Calculated properties

PET-OMAD-S (machine-learned potential) predicts that GaAlBP3 in Cm has a shear modulus (Hill average) of 58.88 GPa, a Young's modulus (Hill average) of 147.7 GPa, a Poisson's ratio (Hill average) of 0.254, a Vickers hardness (empirical estimate) of 8.890 GPa, a longitudinal speed of sound in a polycrystal of 7.394 km/s and a transverse speed of sound in a polycrystal of 4.245 km/s.
PET-MAD-S 1.6 (machine-learned potential) gives Sc2TlSe in R3m a shear modulus (Hill average) of 36.56 GPa, a Young's modulus (Hill average) of 93.70 GPa, an elastic constant C11 of 107.5 GPa, an elastic constant C12 of 41.14 GPa, an elastic constant C13 of 55.68 GPa and an elastic constant C33 of 130.4 GPa.
DFT-PBEsol gives SrSnF6 in P312 a shear modulus (Hill average) of 12.55 GPa, a Young's modulus (Hill average) of 32.37 GPa, an elastic constant C11 of 29.90 GPa, an elastic constant C12 of 16.55 GPa and an elastic constant C13 of 24.99 GPa.
DFT-PBEsol gives Ga3AlAsSb3 in Pmm2 a shear modulus (Hill average) of 32.99 GPa, a Young's modulus (Hill average) of 82.70 GPa, a Poisson's ratio (Hill average) of 0.253, a Vickers hardness (empirical estimate) of 4.982 GPa and a longitudinal speed of sound in a polycrystal of 4.387 km/s.
PET-OMAD-S (machine-learned potential) gives Be5Sc in P6/mmm a shear modulus (Hill average) of 97.07 GPa, a Young's modulus (Hill average) of 220.9 GPa, an elastic constant C11 of 199.5 GPa, an elastic constant C12 of 57.13 GPa, an elastic constant C13 of 39.50 GPa and an elastic constant C33 of 244.8 GPa.
PET-MAD-S 1.6 (machine-learned potential) gives CaB6 in Pm-3m (on the lattice of BaB6) a shear modulus (Hill average) of 76.00 GPa, a Young's modulus (Hill average) of 187.6 GPa, an elastic constant C11 of 315.1 GPa, an elastic constant C12 of 18.97 GPa, an elastic constant C44 of 46.96 GPa and a Poisson's ratio (Hill average) of 0.234. Experimentally, unstrained CaB6 (CaB6 type, Pm-3m) has a Young's modulus of 452 GPa.
CHGNet 0.3.0 (machine-learned potential) predicts that NiGaF6 in R-3 has a shear modulus (Hill average) of 26.33 GPa, a Young's modulus (Hill average) of 64.96 GPa, an elastic constant C11 of 67.62 GPa, an elastic constant C12 of 11.57 GPa, an elastic constant C13 of 35.78 GPa and an elastic constant C33 of 76.88 GPa.
MACE-MPA-0 (machine-learned potential) gives Pd3Ni3Ge2Si in P-62m a shear modulus (Hill average) of 55.65 GPa, a Young's modulus (Hill average) of 149.7 GPa, an elastic constant C11 of 235.1 GPa, an elastic constant C12 of 115.9 GPa, an elastic constant C13 of 139.2 GPa and an elastic constant C33 of 190.4 GPa.
DFT-PBEsol predicts that Hg2CdSeTe2 in Cm has a shear modulus (Hill average) of 14.12 GPa, a Young's modulus (Hill average) of 38.31 GPa, a Poisson's ratio (Hill average) of 0.356, a longitudinal speed of sound in a polycrystal of 2.955 km/s, a transverse speed of sound in a polycrystal of 1.396 km/s and an elastic Debye temperature of 146.7 K.
PET-OMAD-S (machine-learned potential) gives BeAlGaTe3Se in P1 a shear modulus (Hill average) of 25.09 GPa, a Young's modulus (Hill average) of 61.79 GPa, a highest zone-centre vibration of the computed cell of 472.7 cm⁻¹, an energy of mixing from BeAl2Te3Se and BeGa2Te3Se in the P1 structure of 0.635 meV/atom, a Poisson's ratio (Hill average) of 0.232 and a longitudinal speed of sound in a polycrystal of 3.755 km/s.
MACE-MPA-0 (machine-learned potential) predicts that Ca2PbBiO6 in R3 has a shear modulus (Hill average) of 44.82 GPa, a Young's modulus (Hill average) of 117.5 GPa, an elastic constant C11 of 180.4 GPa, an elastic constant C12 of 91.45 GPa, an elastic constant C13 of 68.63 GPa and an elastic constant C33 of 130.8 GPa.
PET-OMAD-S (machine-learned potential) gives AlN in P4_2/mnm a shear modulus (Hill average) of 92.02 GPa, a Young's modulus (Hill average) of 236.4 GPa, an energy relative to the wurtzite structure of 41.82 meV/atom, a Poisson's ratio (Hill average) of 0.285, a Vickers hardness (empirical estimate) of 13.89 GPa and a longitudinal speed of sound in a polycrystal of 9.894 km/s. In the lab, AlN (P63mc) shows a shear modulus of 137 GPa (ceramic, 298 K), a Poisson's ratio of 0.24 (ceramic), a Vickers hardness of 12 GPa (ceramic, hot-pressed) and a longitudinal speed of sound of 10.72 km/s (ceramic, hot pressed, 2 um grains, 1% voids). In the lab, AlN (hexagonal, P63mc) shows a Young's modulus of 345 GPa.
SevenNet-0 (machine-learned potential) predicts that Hg5Se4Te in R3m has a shear modulus (Hill average) of 8.41 GPa, a Young's modulus (Hill average) of 23.58 GPa, an elastic constant C11 of 52.74 GPa, an elastic constant C12 of 33.74 GPa, an elastic constant C13 of 31.77 GPa and an elastic constant C33 of 57.62 GPa.
PET-MAD-S 1.6 (machine-learned potential) predicts that V2C in P-3m1 has a shear modulus (Hill average) of 116.6 GPa, a Young's modulus (Hill average) of 295.9 GPa, an elastic constant C11 of 459.9 GPa, an elastic constant C12 of 87.49 GPa, an elastic constant C13 of 93.23 GPa and an elastic constant C33 of 450.9 GPa.